Calculated properties

We ran r²SCAN+rVV10 on Nb2O13Se4 (Pc) and found that its unit-cell volume (Z = 2) is 535.4 Å³ and its volume per atom is 14.09 Å³.